Computed values

C12H8CuN4O2 (space group P-1) | r2SCAN+rVV10 | unit-cell volume: 543.8 Å³ | number of formula units Z: 2 | volume per atom: 10.07 Å³
hexagonal ScWC₂ (space group P6₃/mmc) | DFT (r2SCAN) | unit cell volume: 88.56 Å³ | number of atoms in the cell: 8
monoclinic Al₂Si₈C₉O (space group P2₁) | r2SCAN+rVV10 | unit-cell volume: 419.2 Å³ | number of atoms in the cell: 40 | volume per atom: 10.48 Å³
Y4Pt3Au (space group Pmm2) | DFT (r2SCAN) | cell volume V: 180.3 Å³ | number of formula units Z: 1
tetragonal Mg₂SeS (space group P-4m2) | r2SCAN+rVV10 | unit cell volume: 96.88 Å³ | number of formula units Z: 1 | volume per atom: 24.22 Å³
orthorhombic EuLuCuSe₃ (space group Cmcm) | r2SCAN+rVV10 | volume of the conventional unit cell (Z = 4): 546.2 Å³ | volume per atom: 22.76 Å³
Zn2AsN3 (space group Cmc21) | MACE-MPA-0 (machine-learned potential) | unit cell volume: 288.7 Å³ | number of formula units Z: 4
tetragonal Nb₂CN (space group I4/mmm) | DFT (PBE) | cell volume: 353.3 Å³ | number of formula units Z: 8
monoclinic Sn₃Si₅ (space group Cm) | hybrid DFT (HSE06) | volume of the unit cell: 401.4 Å³ | number of formula units Z: 2
rhombohedral Sb₂TeS₂ (space group R3m) | r2SCAN+rVV10 | cell volume V (hexagonal axes, 15 atoms): 403.1 Å³
cubic BeO (space group Fm-3m) | DFT (PBEsol) | unit-cell volume (8 atoms): 47.16 Å³
tetragonal MnInGaTe₄ (space group I-4) | hybrid DFT (HSE06) (remark: not the ground state) | unit cell volume: 470.6 Å³ | number of atoms in the cell: 14